Calculated properties

Within r²SCAN+rVV10, the chromium vanadium selenide CrV₃Se₈ (R3̄m) is found to have a plasma frequency of 2.26 eV, a rms Fermi velocity of 2.63 ×10⁵ m/s, a resistivity times mean free path of 31.7 ×10⁻¹⁶ Ω m², a lowest plasma frequency of 0.79 eV, a highest plasma frequency of 2.71 eV and a resistivity times mean free path along best axis of 22.9 ×10⁻¹⁶ Ω m².
Neutral iridium on the titanium site (IrTi) (next to 5 Ir and 7 Ti) in Ti₄Ir₃ intermetallic (P6₃/m) (in the titanium-rich limit, using a cell of 28 atoms) was studied in r²SCAN, where its formation energy equals 1.61 eV.
the cesium silver selenide CsAgSe₄ (P2₁2₁2₁) was studied in r²SCAN+rVV10, where its electron mass (along a) equals 0.46 m_e, its electron mass (along c) equals 2.7 m_e and its electron mass (along b) equals 5.0 m_e.
Within r²SCAN, gallia (C2/c) is found to have a magnetic moment of 0.00 μB/atom.
Within vdW-DF2, the silver titanium gallium oxide Ag₂TiGaO₄ (C2/m) (remark: doubtful: it includes the strain energy of another functional's geometry) is found to have a formation energy of -1.74 eV/atom.
Within PBEsol, CaTiP2O8 (C2/m) (+3.6% biaxial strain in the (100) plane, other dimensions held) is found to have an onset of strong absorption (10 per μm) of 2.994 eV, a reflectance at 589 nm of 13.51 %, a refractive index at 589 nm of 2.162, an extinction coefficient at 589 nm of 0.001, a refractive index at 193 nm of 1.833 and an extinction coefficient at 193 nm of 0.488.
ordered Mg₀.₅Cd₀.₅Se₀.₅Te₀.₅ (R3m) ((101̄0) biaxial strain, ε = -2%) was studied in evGW0@PBEsol, where its calculated band gap equals 1.93 eV.
a bilayer with CdCl₂ on top of MoS₂ was studied in HSE06 with r²SCAN's spin-orbit shift, where its calculated lower sheet's gap equals 2.07 eV and its calculated upper sheet's gap equals 5.39 eV.
Sc₂O₂(SeO₃) (P2₁/c) was studied in r²SCAN, where its rms displacement along one axis at 0 K (Sc) equals 0.041 Å, its rms displacement along one axis at 0 K (Se) equals 0.038 Å and its rms displacement along one axis at 0 K (O) equals 0.059 Å.
VCrPd₁₄ intermetallic (P4/mmm) was studied in r²SCAN, where its magnetic moment equals 0.00 μB/atom.
Within r²SCAN+rVV10, C₂₄H₃₈N₄NiO₄P₂S₄ (P1̄) is found to have an elastic constant (C45) of 7.4 GPa, an elastic constant (C46) of -5.8 GPa and an elastic constant (C56) of -2.1 GPa.
ordered SrTe₀.₈Se₀.₂ (I4/mmm) (temp. 300 K) was studied in r²SCAN+rVV10, where its median free path (heat carriers) equals 30 nm, its median speed (heat carriers) equals 1.8 km/s and its median lifetime (heat carriers) equals 15 ps.
HfRh₆SiP₃ (P6̄) was studied in r²SCAN, where its electrons per atom (filled shells, P 3p) equals 3.4 and its band centre from the Fermi level (filled shells, P 3p) equals -5.46 eV.
HfZr₃Zn₂In₅ intermetallic (Pm) was studied in PBEsol, where its calculated band gap equals 0.00 eV.
P-type conduction in calcium-ferrite-type CaGa₂O₄ was studied in HSE06 + spin-orbit coupling, where its Seebeck coefficient at 300 K (doping 1e+18 per cm³) equals 756 μV/K, its Seebeck coefficient at 300 K (doping 1e+19 per cm³) equals 558 μV/K, its Seebeck coefficient at 300 K (doping 1e+20 per cm³) equals 359 μV/K and its Seebeck coefficient at 300 K (doping 1e+21 per cm³) equals 161 μV/K.
Within r²SCAN, the yttrium gold ruthenium oxide YAuRu₂O₆ (Cm) is found to have a magnetic moment of 0.09 μB/atom.
Within r²SCAN, the tin indium selenide Sn₃In₂Se₆ (P3̄1m) is found to have a formation energy of -0.47 eV/atom.
Within r²SCAN, K₂SnNb₃O₈F (Cm) is found to have a bulk modulus of 156 GPa.
the interface between crystalline Nb₃TaN₄ and a-Al₂O₃, with 2 interfacial O atoms per nm² was studied in r²SCAN with HSE06 band edges (remark: a learned potential made the glass; doubtful), where its hole barrier equals 3.897 eV.
Within PBEsol, ordered GeS₀.₂Se₀.₂Te₀.₆ (Cm) ((001) biaxial strain, ε = +2%) is found to have a lowest optical phonon at the zone centre (negative if imaginary) of 37.04 cm⁻¹.
Within r²SCAN+U, Li₂NiP₂O₇ (P2₁) is found to have a formation energy of -2.38 eV/atom.
Within HSE06, Zn₃GeTe₂F₆ (C2) is found to have an electronic permittivity of 4.28, a refractive index of 2.07, a birefringence of 0.239, a reflectance below the gap of 0.121 and an electronic polarisability of 25.5 Å³ per formula unit.
Within r²SCAN, CaMg2Hg3O6 (C2/m) is found to have a longitudinal speed of sound in a polycrystal of 4.147 km/s, a transverse speed of sound in a polycrystal of 1.848 km/s and an elastic Debye temperature of 254.5 K.
Within HSE06 + spin-orbit coupling, p-type conduction in lizardite (Mg₃Si₂O₅(OH)₄) (P31m) is found to have a highest power factor over relaxation time (300 K) of 17 ×10¹⁰ W/(m K² s), a highest power factor over relaxation time (600 K) of 30 ×10¹⁰ W/(m K² s) and a highest power factor over relaxation time (900 K) of 38 ×10¹⁰ W/(m K² s).